Compound & Symmetry & Theory & Result \\
\hline
DyMn2Si2 & I4/mmm & MACE-MPA-0 (machine-learned potential) & unit cell volume (Z = 2) 157.3 Å³ \\
SrTl2P2 & C2/m & DFT (PBEsol) & unit cell volume (10 atoms) 270.3 Å³ \\
monoclinic lanthanum niobium rhenium nitride (La$_2$NbReN$_6$) & P2$_1$ & r2SCAN+rVV10 & unit cell volume (20 atoms) 261.0 Å³ \\
tetragonal barium iridium zinc nitride (Ba$_2$IrZnN) & P4/mmm & SevenNet-l3i5 (machine-learned potential) & unit cell volume 126.4 Å³; number of formula units Z 1 \\